Simulation summary

According to PBEsol, tetragonal BaCuSi [P4/nmm, #129] has a volume of the unit cell (Z = 2) of 161.5 Å³.